DFT results

GdV0.5Al0.5O3 (Pnma), random alloy by r2SCAN+U => volume 11.0 Å^3/atom
Ta$_{3}$SeBr$_{7}$ (P3m1) by r2SCAN+rVV10 => occupation n_5d per Ta atom 3.9, occupied Ta 5d band centre relative to the VBM -2.68 eV, occupation n_4p per Se atom 4.3, occupied Se 4p band centre relative to the VBM -3.07 eV, occupation n_4p per Br atom 5.2, occupied Br 4p band centre relative to the VBM -3.96 eV
Sc6GeSi2Se3 (C2/m) by DFT (r2SCAN) => imaginary part of the interband dielectric function at 0.5 eV 15, imaginary part of the interband dielectric function at 0.75 eV 16, imaginary part of the interband dielectric function at 1 eV 15, imaginary part of the interband dielectric function at 1.25 eV 18, imaginary part of the interband dielectric function at 1.5 eV 18, imaginary part of the interband dielectric function at 2 eV 13
ErPdZn (P-62m) by DFT (r2SCAN) => stiffness coefficient c$_{11}$ 139 GPa, stiffness coefficient c$_{12}$ 81.3 GPa, stiffness coefficient c$_{13}$ 89.4 GPa, stiffness coefficient c$_{33}$ 115 GPa, stiffness coefficient c$_{44}$ 30.1 GPa